DFT results

Ti<sub>5</sub>Pd<sub>25</sub>Te<sub>8</sub> (I4/m) was studied in GGA-PBEsol, where its calculated band gap equals 0.00 eV. Within r²SCAN, LiRuPdSb (P4/nmm) is found to have a density of 9.30 g/cm³, a cohesive energy of 4.05 eV/atom and a states at Fermi level of 0.232 per eV per atom. Within HSE, magnesium dicarbide (P4<sub>2</sub>/mnm) (+1.6% biaxial strain parallel to (110), zero out-of-plane strain) is found to have a calculated band gap of 3.90 eV. Within r²SCAN, beta-cobalt tetraborate (magnetic ordering: ferromagnetic) (remark: doubtful) is found to have a mean electron mass of 7.59 electron masses. Cr2Nb11O8 (I4/mmm) was studied in GGA-PBEsol, where its energy of formation equals -1.53 eV per atom. Within r2SCAN+rVV10, cubic ThN(100) on cubic HfN(100) is found to have a work of separation of 1.38 J/m², a shortest distance across of 2.14 Å and a contact potential of 0.50 eV. Within DFT-LDA, PbTlSeBr (R3m) is found to have a hole mass (harmonic mean over directions) of 0.398 m_e. silver tetrathioarsenate (P-43n) was studied in HSE06 with spin–orbit coupling, where its undoped Seebeck coefficient with scattering by density of states (900 K) equals -740 μV/K.